1. Zr5CN4 (space group R-3m): DFT (r2SCAN) shortest Zr–N bond length 2.29 Å, shortest Zr–C bond length 2.30 Å
2. Y2O3 (space group P2_1/m): DFT (r2SCAN) shortest Y–O bond length 2.20 Å
3. MgNi2RhC (space group P4/mmm): DFT (r2SCAN) shortest Ni–C bond length 1.90 Å, shortest Rh–C bond length 2.00 Å, shortest Mg–Rh bond length 2.69 Å
4. Y2Ir3Ga9 (space group Cmcm): DFT (r2SCAN) shortest Ir–Ga bond length 2.56 Å, shortest Y–Ga bond length 2.99 Å
5. V12AlSb3 (space group Pmmm): DFT (r2SCAN) first-neighbor distance r(V–V) 2.28 Å, shortest V–Al bond length 2.66 Å, shortest V–Sb bond length 2.73 Å
6. C24H26Cd2N4O10 (space group P-1): r²SCAN+rVV10 shortest H–O bond length 0.97 Å, shortest N–H bond length 1.03 Å, shortest H–C bond length 1.08 Å, shortest C–O bond length 1.25 Å, shortest N–C bond length 1.33 Å, first-neighbor distance r(C–C) 1.38 Å
7. Mg3Ag4Ge (space group I4/mmm): DFT (r2SCAN) shortest Ag–Ge bond length 2.86 Å, shortest Mg–Ag bond length 2.86 Å
8. Zr2AsPS2 (space group Imm2): DFT (r2SCAN) shortest As–P bond length 2.33 Å, shortest Zr–S bond length 2.61 Å
9. Na2TlCrCl8 (space group P2/m): r²SCAN+U+rVV10 shortest Cr–Cl bond length 2.32 Å, shortest Tl–Cl bond length 2.49 Å, shortest Na–Cl bond length 2.66 Å
10. Cs2Ge3I8 (space group C2/m): r²SCAN+rVV10 shortest Ge–I bond length 2.91 Å, shortest Cs–I bond length 3.75 Å
11. Ti7Sn3O20 (space group Cmmm): DFT (r2SCAN) shortest Ti–O bond length 1.95 Å, shortest Sn–O bond length 2.05 Å
12. BaFe4Sb12 (space group Im-3): DFT (r2SCAN) shortest Fe–Sb bond length 2.59 Å, shortest Ba–Sb bond length 3.48 Å
13. FrCdCl3 (space group Pm-3m): r²SCAN+rVV10 shortest Cd–Cl bond length 2.62 Å, shortest Fr–Cl bond length 3.71 Å
14. NiPd3P2 (space group Ibam): DFT (r2SCAN) shortest Ni–P bond length 2.26 Å, shortest Pd–P bond length 2.29 Å
15. Ag3AsSe4 (space group I-42m): r²SCAN+rVV10 shortest As–Se bond length 2.37 Å, shortest Ag–Se bond length 2.60 Å
16. Ba2AgCuSe2F2 (space group P-4m2): DFT (r2SCAN) shortest Ba–F bond length 2.64 Å, shortest Ag–Se bond length 2.66 Å, shortest Cu–Se bond length 2.66 Å
17. C15H13NiS4 (space group P-1): r²SCAN+rVV10 shortest C–H bond length 1.08 Å, first-neighbor distance r(C–C) 1.37 Å, shortest C–S bond length 1.73 Å, shortest Ni–C bond length 2.08 Å
18. ordered Rb0.875Na0.125Ge (space group Pa-3): DFT (r2SCAN) first-neighbor distance r(Ge–Ge) 2.53 Å, shortest Na–Ge bond length 2.98 Å, shortest Rb–Ge bond length 3.54 Å
19. Zr3Cu4Sn2 (space group P-62m): DFT (r2SCAN) first-neighbor distance r(Cu–Cu) 2.56 Å, shortest Zr–Cu bond length 2.60 Å, shortest Cu–Sn bond length 2.63 Å
20. Mn4CuGaC2 (space group P-6m2): DFT (r2SCAN) shortest Mn–C bond length 1.98 Å, shortest Mn–Cu bond length 2.62 Å, shortest Mn–Ga bond length 2.65 Å
21. La2RhCuGe2 (space group P-6m2): DFT (r2SCAN) shortest Cu–Ge bond length 2.45 Å, shortest Rh–Ge bond length 2.45 Å, shortest La–Rh bond length 3.24 Å
22. RbZnScF6 (space group Imma): DFT (r2SCAN) shortest Zn–F bond length 1.95 Å, shortest Sc–F bond length 2.00 Å, shortest Rb–F bond length 2.83 Å
23. LiLaSi (space group P-62m): DFT (r2SCAN) shortest Li–Si bond length 2.80 Å, shortest La–Si bond length 3.11 Å
24. C5H12N8O8 (space group I-4): r²SCAN+rVV10 shortest H–N bond length 1.02 Å, shortest C–H bond length 1.09 Å, shortest O–N bond length 1.23 Å, first-neighbor distance r(C–C) 1.54 Å
25. NaGa2UBr8 (space group P2/m): r²SCAN+rVV10 shortest U–Br bond length 2.69 Å, shortest Ga–Br bond length 2.71 Å, shortest Na–Br bond length 2.95 Å
26. Cs2Sc2ZrTe6 (space group C2/m): r²SCAN+rVV10 shortest Zr–Te bond length 2.91 Å, shortest Sc–Te bond length 2.93 Å, shortest Cs–Te bond length 3.75 Å
27. Zr2TaRu5B2 (space group P4/mbm): DFT (r2SCAN) shortest Ru–B bond length 2.22 Å, shortest Ta–Ru bond length 2.66 Å, shortest Zr–B bond length 2.72 Å
28. ordered NbCuGe0.5Si0.5 (space group P4mm): DFT (r2SCAN) shortest Cu–Si bond length 2.38 Å, shortest Cu–Ge bond length 2.45 Å, shortest Nb–Si bond length 2.61 Å
29. Tl2Ni(SeO3)2 (space group C2/m): r²SCAN+U+rVV10 shortest Se–O bond length 1.69 Å, shortest Ni–O bond length 1.97 Å, shortest Tl–O bond length 2.48 Å
30. LiGeSbO5 (space group C2/c): DFT (r2SCAN) shortest Ge–O bond length 1.74 Å, shortest Li–O bond length 1.97 Å, shortest Sb–O bond length 1.97 Å
31. HgSb4S8 (space group C2/c): r²SCAN+rVV10 first-neighbor distance r(S–S) 2.08 Å, shortest Hg–S bond length 2.35 Å, shortest Sb–S bond length 2.47 Å
32. CuSnBi (space group F-43m): DFT (r2SCAN) shortest Cu–Bi bond length 2.87 Å, shortest Cu–Sn bond length 2.87 Å